Computed values

r²SCAN with HSE06 band edges run on Zn2Sn2As3N (C2), Sb on Sn's site, in equilibrium with the phases into which the crystal would decompose finished: formation energy with the Fermi level at midgap = 0.74 eV
r²SCAN run on GaZn3Ti4 (Pmmm) finished: net magnetic moment μ = 0.00 μB/atom
r²SCAN run on CdMg4S5 (I-4m2) finished: calculated min. direct gap = 3.25 eV
LDA run on NiCo3 (P4/mmm) finished: lowest zone-center optical phonon frequency (negative if imaginary) = 166.4 cm⁻¹